Calculated properties

| compound | symmetry | case | functional | remark | result |
|---|---|---|---|---|---|
| tetragonal ScZr₂Pt₂ | P4/mbm | - | r2SCAN meta-GGA | metallic, and in good metals electrons carry most of the heat | K/G 3.40; longitudinal elastic wave velocity (vl) 4.49 km s⁻¹; shear-wave speed cs 2.06 km s⁻¹; mean acoustic wave velocity 2.32 km s⁻¹; Debye characteristic temperature 255 K; lower limit of lattice thermal conductivity 0.65 W/m·K |
| norsethite BaMg(CO₃)₂ | R3̄m | electrons | r2SCAN + SOC | - | Seebeck coefficient at room temperature and a carrier concentration of 1e+18 cm⁻³ -492 uV/K; Seebeck coefficient at room temperature and a carrier concentration of 1e+19 cm⁻³ -297 uV/K; Seebeck coefficient at room temperature and a carrier concentration of 1e+20 cm⁻³ -134 uV/K; Seebeck coefficient at room temperature and a carrier concentration of 1e+21 cm⁻³ -44 uV/K |